{"formula": "PaRb₃F₈", "sg": "No. 139", "xc": "r2SCAN", "energy above hull [meV/atom]": 0.0, "cohesive energy [eV/atom]": 4.95, "density [g/cm³]": 4.57, "formation energy with spin-orbit coupling [eV/atom]": -3.654}
{"formula": "GaBiO₃", "sg": "No. 8", "xc": "r2SCAN", "energy above hull [meV/atom]": 28, "cohesive energy [eV/atom]": 4.40, "density [g/cm³]": 8.33, "formation energy with spin-orbit coupling [eV/atom]": -1.579}
{"formula": "MnSr₆O₈", "sg": "No. 225", "xc": "r2SCAN+U", "energy above hull [meV/atom]": 98, "density [g/cm³]": 4.71}
{"formula": "ordered CdTe₀.₂Se₀.₈", "sg": "No. 156", "xc": "r2SCAN+rVV10", "energy above hull [meV/atom]": 12, "cohesive energy [eV/atom]": 2.67, "density [g/cm³]": 5.64, "formation energy with spin-orbit coupling [eV/atom]": -0.669}